| formula | space group | case | experimental value | method | remark | result |
|---|---|---|---|---|---|---|
| In4Sb3Se | I-42m, no. 121 | - | - | DFT-HSE06 | - | density of electronic states g(E) within roughly 0.4 eV on either side of the Fermi level 0.256 states/eV per atom |
| NbSiBi | P4/nmm, no. 129 | - | - | SG4 | - | density of electronic states g(E) within roughly 0.4 eV on either side of the Fermi level 0.334 states/eV per atom |
| Pd2MgO3 | C2/m, no. 12 | cell parameters taken from MgNi2O3 | - | optB88-vdW | - | density of electronic states g(E) within roughly 0.4 eV on either side of the Fermi level 0.411 states/eV per atom |
| GaIn5S8 | I-4, no. 82 | -2% [110] uniaxial strain | - | DFT-PBEsol | - | density of electronic states g(E) within roughly 0.4 eV on either side of the Fermi level 0.209 states/eV per atom; strain-induced change in total energy -1.142 meV/atom; uniaxial stress σ (positive in tension) 0.054 GPa |
| Al2Ti3HfC2 | P3m1, no. 156 | neutral native carbon interstitial, 32 atoms per supercell | - | DFT-r2SCAN | - | density of electronic states g(E) within roughly 0.4 eV on either side of the Fermi level 0.395 states/eV per atom |
| HfTa2Rh3Zn6 | Cmm2 | - | - | r2SCAN+SOC | - | density of electronic states g(E) within roughly 0.4 eV on either side of the Fermi level 0.450 states/eV per atom; alloy formation enthalpy from the P4mm parent compounds TaRhZn2 and HfRhZn2 8.108 meV/atom |
| 1T-HfTe2 | P-3m1 | Fe substituting for Hf, 1 in 9 | - | r2SCAN+rVV10 | - | density of electronic states g(E) within roughly 0.4 eV on either side of the Fermi level 0.263 states/eV per atom; spin polarization P close to the Fermi level 9.27 %; net spin magnetic moment per cell 4.84 μ_B; largest atomic spin magnetic moment 3.676 μ_B |
| Fe15Mn | Pm-3m, no. 221 | - | - | DFT-r2SCAN | - | density of electronic states g(E) within roughly 0.4 eV on either side of the Fermi level 0.794 states/eV per atom; spin polarization P close to the Fermi level -64.71 % |
| Al6Ag3CuSc2 | P-6m2, no. 187 | - | - | DFT-r2SCAN | - | density of electronic states g(E) within roughly 0.4 eV on either side of the Fermi level 0.288 states/eV per atom |
| GaAlPtRh2IrMn2 | I2_12_12_1, no. 24 | - | - | DFT-PBEsol | - | density of electronic states g(E) within roughly 0.4 eV on either side of the Fermi level 0.389 states/eV per atom; spin polarization P close to the Fermi level 37.91 %; largest atomic spin magnetic moment 3.619 μ_B; alloy formation enthalpy from the P-4m2 parent compounds Mn2IrRh2PtAl2 and Mn2IrRh2PtGa2 -0.769 meV/atom |
| VNb4TaN6 | R3, no. 146 | titanium substituting for vanadium, 1 of 4 replaced | - | DFT-PBEsol | - | density of electronic states g(E) within roughly 0.4 eV on either side of the Fermi level 0.261 states/eV per atom |
| NiRu3Co4 | P-4m2, no. 115 | - | - | HSE12s | doubtful: the run may have ended in a false, metastable or unconverged electronic or spin state | density of electronic states g(E) within roughly 0.4 eV on either side of the Fermi level 0.484 states/eV per atom; spin polarization P close to the Fermi level -39.51 %; largest atomic spin magnetic moment 2.348 μ_B |
| RuIr | Cm | neutral Ir-on-Ru antisite (site 4 of 5), 30-atom cell | - | DFT-HSE06 | - | density of electronic states g(E) within roughly 0.4 eV on either side of the Fermi level 0.758 states/eV per atom |
| La4ZnCd2HgSi4 | C2 | at 1.5 GPa | - | DFT-PBEsol | - | density of electronic states g(E) within roughly 0.4 eV on either side of the Fermi level 0.622 states/eV per atom |
| Al4YSr | F-43m, no. 216 | - | - | DFT-r2SCAN | - | density of electronic states g(E) within roughly 0.4 eV on either side of the Fermi level 0.487 states/eV per atom |
| κ-Mo4Zr9O3 | - | nitrogen substituting for oxygen, 1 of 6 replaced | - | HISS | - | density of electronic states g(E) within roughly 0.4 eV on either side of the Fermi level 0.431 states/eV per atom |
| Ir2AgPt3Ni2Al8 | Amm2 | - | - | r2SCAN+rVV10 | - | density of electronic states g(E) within roughly 0.4 eV on either side of the Fermi level 0.317 states/eV per atom |
| NbZrC2 | P-3m1, no. 164 | - | Zr0.5Nb0.5C (alloy, Fm-3m): Young's modulus = 451 GPa (before irradiation) | DFT-PBEsol | - | density of electronic states g(E) within roughly 0.4 eV on either side of the Fermi level 0.283 states/eV per atom; G_Hill 199.5 GPa; Young's modulus (Voigt–Reuss–Hill average) 482.3 GPa; single-crystal elastic constant C11 531.0 GPa; single-crystal elastic constant C12 132.4 GPa; single-crystal elastic constant C13 163.5 GPa |
| Sn4Pt3Ni5Zr4 | P-43m, no. 215 | - | - | DFT-r2SCAN | - | density of electronic states g(E) within roughly 0.4 eV on either side of the Fermi level 0.552 states/eV per atom |
| WTa6C7 | P-1, no. 2 | neutral interstitial hydrogen, 42 atoms per supercell | - | DFT-r2SCAN | - | density of electronic states g(E) within roughly 0.4 eV on either side of the Fermi level 0.308 states/eV per atom |
| WH (tungsten monohydride) | P-3m1, no. 164 | - | - | AM05 | - | density of electronic states g(E) within roughly 0.4 eV on either side of the Fermi level 0.369 states/eV per atom |
| La5Ag2Sb | I4/mcm | neutral Ag vacancy, 32-atom cell | - | DFT-PBEsol | - | density of electronic states g(E) within roughly 0.4 eV on either side of the Fermi level 1.324 states/eV per atom |
| Rh2IrRuCa4N4 | Fmmm, no. 69 | - | - | HSE03+SOC | - | density of electronic states g(E) within roughly 0.4 eV on either side of the Fermi level 0.369 states/eV per atom |
| SnZr2 | Pnma, no. 62 | - | - | HISS | - | density of electronic states g(E) within roughly 0.4 eV on either side of the Fermi level 0.605 states/eV per atom |
| In2ScSiS2 | C2/c, no. 15 | at 4 GPa | - | DFT (LDA) | - | density of electronic states g(E) within roughly 0.4 eV on either side of the Fermi level 0.294 states/eV per atom |
| Al4Ni2PtRu | P4/mmm, no. 123 | neutral platinum-on-aluminum antisite defect, 32 atoms per supercell | - | BEEF-vdW | - | density of electronic states g(E) within roughly 0.4 eV on either side of the Fermi level 0.384 states/eV per atom |
| InZr6Hf | Amm2, no. 38 | [001] axis strained by +1.6%, remaining dimensions unchanged | - | HSE12s | - | density of electronic states g(E) within roughly 0.4 eV on either side of the Fermi level 1.011 states/eV per atom |
| alpha-Ta2C | P-3m1 | Ir substituting for Ta, 16.7% Ir | - | DFT (LDA) | - | density of electronic states g(E) within roughly 0.4 eV on either side of the Fermi level 0.463 states/eV per atom |
| Nb12Li7N24 | P-1, no. 2 | - | - | DFT-r2SCAN | - | density of electronic states g(E) within roughly 0.4 eV on either side of the Fermi level 0.154 states/eV per atom; G_Hill 43.10 GPa; Young's modulus (Voigt–Reuss–Hill average) 111.6 GPa; polycrystalline Poisson's ratio ν (Hill average) 0.295; longitudinal acoustic velocity (polycrystalline average) 5.566 km s⁻¹; aggregate shear-wave velocity VS 3.000 km s⁻¹ |
| Ru3Pd3Ta2Si4 | I4/mmm, no. 139 | - | - | vdW-DF-cx | - | density of electronic states g(E) within roughly 0.4 eV on either side of the Fermi level 0.651 states/eV per atom |
| SnAgPt6 | P4/mmm, no. 123 | magnesium substituting for silver, 1 of 4 replaced | - | HSEsol | - | density of electronic states g(E) within roughly 0.4 eV on either side of the Fermi level 0.624 states/eV per atom |
| Pt3NbS3Se5 | P3m1, no. 156 | - | - | r2SCAN+D3(BJ) | - | density of electronic states g(E) within roughly 0.4 eV on either side of the Fermi level 0.293 states/eV per atom; G_Hill 29.20 GPa; Young's modulus (Voigt–Reuss–Hill average) 72.12 GPa; single-crystal elastic constant C11 165.3 GPa; single-crystal elastic constant C12 48.67 GPa; single-crystal elastic constant C13 23.59 GPa |